First-principles data

| Crystal | Theory | Remark | φ$_{Bn}$ [eV] | φ$_{Bp}$ [eV] |
|---|---|---|---|---|
| TiGa$_{3}$/diamond(110) | r2SCAN with HSE06 band edges | this method failed its lab check | 4.32 | 0.98 |
| YRh/ZnO(0001) | r2SCAN with HSE06 band edges | this method failed its lab check | -0.63 | 3.13 |